First-principles data

tetragonal Sc5Co2IrIn2 (No. 127) by r2SCAN -> worst-axis ρ0λ 29.3 ×10⁻¹⁶ Ω m²
orthorhombic Cu14AuGa (No. 38) by r2SCAN -> worst-axis ρ0λ 10.1 ×10⁻¹⁶ Ω m²
orthorhombic La2FePdSi4 (No. 38) by r2SCAN -> worst-axis ρ0λ 32.8 ×10⁻¹⁶ Ω m²
Ni3S8 (R-3) by r2SCAN -> worst-axis ρ0λ 28.1 ×10⁻¹⁶ Ω m², degree of spin polarization of the current 52 %
tetragonal YMg2Pd5 (No. 139) by r2SCAN -> worst-axis ρ0λ 18.0 ×10⁻¹⁶ Ω m²
Ti2RhC (R-3m) by r2SCAN -> worst-axis ρ0λ 15.5 ×10⁻¹⁶ Ω m²
tetragonal LaIr4B4 (No. 86) by r2SCAN -> worst-axis ρ0λ 54.6 ×10⁻¹⁶ Ω m²
LaIrZn3 (Cmcm) by r2SCAN -> worst-axis ρ0λ 23.1 ×10⁻¹⁶ Ω m²
tetragonal MgTi2Pt2 (No. 127) by r2SCAN -> worst-axis ρ0λ 35.3 ×10⁻¹⁶ Ω m²
tetragonal Ba5Ag2Zn (No. 140) by r2SCAN -> worst-axis ρ0λ 54.5 ×10⁻¹⁶ Ω m², degree of spin polarization of the current -11 %
orthorhombic Y2ScNi (No. 62) by r2SCAN -> worst-axis ρ0λ 37.2 ×10⁻¹⁶ Ω m²
Y2TaPt4Ga3 (P-4m2) by r2SCAN -> worst-axis ρ0λ 50.0 ×10⁻¹⁶ Ω m², degree of spin polarization of the current -3 %